Computed values

SrC6F (space group P-6m2) / DFT-r2SCAN / minimum plasma energy ħω_p over all directions 1.68 eV / intraband plasma frequency maximised over crystal directions 5.83 eV / rms electron velocity at the Fermi level 7.47 10⁵ m/s / resistivity–mean free path product 16.4 10⁻¹⁶ Ω m² / best-axis resistivity scaling figure of merit ρ0 × λ 11.7 10⁻¹⁶ Ω m² / ρ × λ (worst-case axis) 79.9 10⁻¹⁶ Ω m²